At the r²SCAN level, YbPO4 (ytterbium phosphate) (I41/amd) shows a mean atoms-in-molecules (AIM) charge on Yb of 2.29 e, a mean atoms-in-molecules (AIM) charge on P of 3.89 e and a mean atoms-in-molecules (AIM) charge on O of -1.54 e.
According to r²SCAN, Mg1 Zr5 (P4/mmm) has a mean atoms-in-molecules (AIM) charge on Zr of -0.20 e.
According to r²SCAN, Sc4TaRu5 (P4/mmm) has a mean atoms-in-molecules (AIM) charge on Sc of 1.49 e, a mean atoms-in-molecules (AIM) charge on Ta of 1.32 e and a mean atoms-in-molecules (AIM) charge on Ru of -1.45 e.
At the r²SCAN+U level, Cs4Ca3PuCl12 (Im-3m) shows a mean atoms-in-molecules (AIM) charge on Cs of 0.89 e, a mean atoms-in-molecules (AIM) charge on Ca of 1.60 e, a mean atoms-in-molecules (AIM) charge on Pu of 1.58 e and a mean atoms-in-molecules (AIM) charge on Cl of -0.83 e.
According to r²SCAN, FePd3 (Pmmn) has a mean atoms-in-molecules (AIM) charge on Fe of 0.83 e and a mean atoms-in-molecules (AIM) charge on Pd of -0.28 e.
At the r²SCAN level, In15 Mg4 Sr1 (P4/mmm) shows a mean atoms-in-molecules (AIM) charge on Sr of 1.26 e, a mean atoms-in-molecules (AIM) charge on Mg of 1.45 e and a mean atoms-in-molecules (AIM) charge on In of -0.47 e.
At the r²SCAN+rVV10 level, Ga1 Sb3 Sn1 Zn1 (Imm2) shows a mean atoms-in-molecules (AIM) charge on Zn of 0.31 e, a mean atoms-in-molecules (AIM) charge on Ga of 0.36 e, a mean atoms-in-molecules (AIM) charge on Sn of 0.36 e and a mean atoms-in-molecules (AIM) charge on Sb of -0.34 e.
According to r²SCAN, C2 Nb4 P1 S1 (P-6m2) has a mean atoms-in-molecules (AIM) charge on Nb of 1.57 e, a mean atoms-in-molecules (AIM) charge on C of -1.87 e, a mean atoms-in-molecules (AIM) charge on P of -1.28 e and a mean atoms-in-molecules (AIM) charge on S of -1.25 e.
According to r²SCAN, Mg3 Mo1 N4 (Pmn21) has a mean atoms-in-molecules (AIM) charge on Mg of 1.71 e, a mean atoms-in-molecules (AIM) charge on Mo of 2.26 e and a mean atoms-in-molecules (AIM) charge on N of -1.84 e.
According to r²SCAN, LaNi4Ge2 (I4/mcm) has a mean atoms-in-molecules (AIM) charge on La of 1.38 e, a mean atoms-in-molecules (AIM) charge on Ni of -0.25 e and a mean atoms-in-molecules (AIM) charge on Ge of -0.19 e.
At the r²SCAN level, Ir2 Mg1 Mn1 (P4/mmm) shows a mean atoms-in-molecules (AIM) charge on Mg of 1.62 e, a mean atoms-in-molecules (AIM) charge on Mn of 0.91 e and a mean atoms-in-molecules (AIM) charge on Ir of -1.27 e.
At the r²SCAN level, Cs1 F5 Mg1 Tl2 (Immm) shows a mean atoms-in-molecules (AIM) charge on Cs of 0.91 e, a mean atoms-in-molecules (AIM) charge on Tl of 0.83 e, a mean atoms-in-molecules (AIM) charge on Mg of 1.79 e and a mean atoms-in-molecules (AIM) charge on F of -0.87 e.
At the r²SCAN level, SrCo3As2 (P-1) shows a mean atoms-in-molecules (AIM) charge on Sr of 1.39 e, a mean atoms-in-molecules (AIM) charge on Co of 0.15 e and a mean atoms-in-molecules (AIM) charge on As of -0.93 e.
According to r²SCAN, Co1 In5 Y1 (P4/mmm) has a mean atoms-in-molecules (AIM) charge on Y of 1.47 e, a mean atoms-in-molecules (AIM) charge on Co of -0.49 e and a mean atoms-in-molecules (AIM) charge on In of -0.20 e.
At the r²SCAN level, Co6 Ir1 Pt1 (P-6m2) shows a mean atoms-in-molecules (AIM) charge on Co of 0.28 e, a mean atoms-in-molecules (AIM) charge on Ir of -0.82 e and a mean atoms-in-molecules (AIM) charge on Pt of -0.87 e.
At the r²SCAN+rVV10 level, C16H20CuN4O6 (P-1) shows a mean atoms-in-molecules (AIM) charge on N of -1.33 e, a mean atoms-in-molecules (AIM) charge on H of 0.20 e, a mean atoms-in-molecules (AIM) charge on Cu of 1.17 e, a mean atoms-in-molecules (AIM) charge on C of 0.48 e and a mean atoms-in-molecules (AIM) charge on O of -1.25 e.